When rock-salt lanthanum arsenide (space group Fm-3m) is calculated with r²SCAN, the unit cell volume is 238.5 Å³, the number of atoms in the cell is 8 and the volume per atom is 29.81 Å³.